First-principles data

We ran r²SCAN on InP₃O₉ (Cc) (remark: signs depend on the cell's orientation) and found that its piezoelectric strain coefficient (d11) is 0.5 pC/N, its piezoelectric strain coefficient (d12) is 0.7 pC/N, its piezoelectric strain coefficient (d13) is 1.4 pC/N, its piezoelectric strain coefficient (d15) is 1.9 pC/N, its piezoelectric strain coefficient (d24) is -4.4 pC/N and its piezoelectric strain coefficient (d26) is -0.8 pC/N.